Simulation summary

a (100)-oriented tetragonal Zr3Ge surface in P42/n (terminated by Zr over Ge and Zr) was studied in r²SCAN, where its mean tensile surface stress (τ_11 + τ_22)/2 equals 2.0 N/m.

Within r2SCAN+D4, monoclinic Ga2AlTe3 in C2/m is found to have a κ_L along a at 300 K (BTE, r2SCAN) of 1.95 W/m-K, a phonon thermal conductivity along b at 300 K from r²SCAN Boltzmann transport calculations of 11.38 W/m-K, a c-axis lattice thermal conductivity at 300 K from the Boltzmann transport equation with r2SCAN of 2.64 W/m-K, a four-phonon contribution to the total scattering rate of heat-carrying phonons at 300 K (BTE, r2SCAN) of 8.0 %, a Λ_50 at 300 K (phonon BTE, r2SCAN) of 66.6 nm and a lattice contribution to the thermal conductivity at 300 K (directional average, single isotope per element, r2SCAN + BTE) of 5.88 W/m-K.

orthorhombic FeIr3 in Imm2 was studied in r²SCAN, where its elastic tensor component C44 equals 137 GPa, its elastic tensor component C55 equals 169 GPa and its elastic tensor component C66 equals 115 GPa.

monoclinic LaThN2I in P21/m (P = 2 GPa) was studied in HSE06 (remark: without LO-TO splitting), where its highest Γ-point phonon frequency equals 623 cm-1.

Within r2SCAN+rVV10, amorphous 52.4Ga2O3·28.6ZnO·6.3In2O3·12.7SnO2 (remark: a learned potential made the glass) is found to have a specific mass of 5.59 g/cm3.

Within r²SCAN, triclinic Ag3Ga2Al4 in P-1 is found to have a silver 4d density of states at the Fermi energy per eV per silver atom of 0.067, a gallium 4s density of states at the Fermi energy per eV per gallium atom of 0.11, a gallium 4p density of states at the Fermi energy per eV per gallium atom of 0.26 and an aluminum 3p density of states at the Fermi energy per eV per aluminum atom of 0.25.

In the lab, unstrained BeO (hexagonal, P63mc) shows a refractive index of 1.72 (at 589 nm). In the lab, unstrained BeO (wurtzite, P63mc) shows an exciton binding energy of 175 meV, or 0.175 eV. wurtzite BeO (shear strain of +5.4% between the [11-20] and [1-100] directions) was studied in HSE06+BSE, where its E_B of the lowest-lying direct exciton equals 0.648 eV, its photon energy of the first optically allowed exciton resonance equals 8.834 eV and its 589 nm refractive index with excitonic contributions included equals 1.792.

cubic Fr2TbAgBr6 in Fm-3m was studied in r2SCAN+rVV10, where its electron effective mass equals 0.30 m0.

CaMo2Ge2C in P4/mmm was studied in r²SCAN, where its number of 2p electrons per carbon atom in filled states equals 3.2 and its centre of gravity of the occupied C 2p states with respect to the Fermi energy equals -4.20 eV.

tetragonal NaAcOBr2 in P4/nmm was studied in r2SCAN+rVV10 shifted to the HSE06 gap, where its long-wavelength index of refraction equals 1.85, its high-frequency dielectric constant equals 3.44, its refractive index at 589 nm equals 1.89, its birefringence Δn at long wavelengths equals 0.026, its Δn at 589 nm equals 0.026 and its Abbe's number equals 39.

L12 Ni3Ge in Pm-3m was studied in r2SCAN+SOC, where its near-Fermi-level density of states (DOS, window half-width ≈ 0.2 eV) equals 0.589 states/eV per atom.

Interstitial Mn in diamond cubic Si in Fd-3m (in the growth that favours it most) was studied in r2SCAN with HSE06 band edges, where its defect formation energy with E_F halfway between the VBM and CBM equals 2.07 eV.